DFT results

Calculations on Sr9Ni3O14 (Pmmm, orthorhombic) with r²SCAN yield a centre of the filled O p states of -1.78 eV.